Calculated properties

| Compound | Space group | Functional | Result |
|---|---|---|---|
| BaCaAuSb | F$\bar{4}$3m | r2SCAN+rVV10 and r2SCAN | electron Frohlich coupling 0.298; electron polaron binding 5.3 meV; electron polaron mass 0.18 m_e; hole Frohlich coupling 0.352; hole polaron binding 6.3 meV; hole polaron mass 0.28 m_e |
| neodymium orthovanadate (NdVO$_{4}$) | I4$_{1}$/amd | DFT (r2SCAN) | electron Frohlich coupling 2.68; electron polaron binding 168 meV; electron polaron mass 1.9 m_e; hole Frohlich coupling 6.13; mean longitudinal polar phonon 61 meV |
| TlCuZrS$_{3}$ | Cmcm | DFT (r2SCAN) | electron Frohlich coupling 1.81; electron polaron binding 50 meV; electron polaron mass 1.1 m_e; hole Frohlich coupling 1.90; hole polaron binding 51 meV; hole polaron mass 1.2 m_e |
| La$_{2}$GaN$_{3}$ | C2/c | DFT (r2SCAN) | electron Frohlich coupling 1.69; electron polaron binding 99 meV; electron polaron mass 1.4 m_e; mean longitudinal polar phonon 57 meV |
| Y$_{2}$ZnSe$_{4}$ | Fd$\bar{3}$m | r2SCAN+rVV10 and r2SCAN | electron Frohlich coupling 0.785; electron polaron binding 22 meV; electron polaron mass 0.23 m_e; hole Frohlich coupling 1.44; hole polaron binding 41 meV; hole polaron mass 1.1 m_e |
| dipotassium dimolybdate (K$_{2}$Mo$_{2}$O$_{7}$) | P$\bar{1}$ | DFT (r2SCAN) | electron Frohlich coupling 9.65; hole Frohlich coupling 13.8; mean longitudinal polar phonon 42 meV |
| liberite (lithium beryllium silicate) | - | DFT (r2SCAN) | electron Frohlich coupling 1.83; electron polaron binding 200 meV; electron polaron mass 0.81 m_e; hole Frohlich coupling 4.78; hole polaron binding 547 meV; mean longitudinal polar phonon 106 meV |
| BaSrZnP2 | Cmc21 | r2SCAN+rVV10 and r2SCAN | electron Frohlich coupling 0.807; electron polaron binding 25 meV; electron polaron mass 0.41 m_e; hole Frohlich coupling 0.854; hole polaron binding 26 meV; hole polaron mass 0.48 m_e |
| Na2Mg(SO4)2·4H2O | P21/c | DFT (r2SCAN) | electron Frohlich coupling 3.19; electron polaron binding 199 meV; electron polaron mass 1.0 m_e; mean longitudinal polar phonon 59 meV |
| γ-phosphorus(V) nitride | - | DFT (r2SCAN) | electron Frohlich coupling 1.05; electron polaron binding 128 meV; electron polaron mass 1.1 m_e; hole Frohlich coupling 1.36; hole polaron binding 169 meV; hole polaron mass 1.6 m_e |
| Sb4Se3S3 | P21/m | r2SCAN+rVV10 and r2SCAN | electron Frohlich coupling 1.46; electron polaron binding 31 meV; hole Frohlich coupling 1.60; hole polaron binding 36 meV; hole polaron mass 1.3 m_e; mean longitudinal polar phonon 22 meV |
| chalcopyrite BeSnAs$_{2}$ | - | DFT (r2SCAN) | electron Frohlich coupling 0.164; electron polaron binding 4.9 meV; electron polaron mass 0.32 m_e; hole Frohlich coupling 0.144; hole polaron binding 4.4 meV; hole polaron mass 0.27 m_e |